Simulation summary

We ran DFT-r2SCAN on Ca1 Hf1 Ir2 Ta1 (I-4m2) and found that its bulk resistivity times mean free path along the axis where the product is largest is 19.0 ×10⁻¹⁶ Ω m².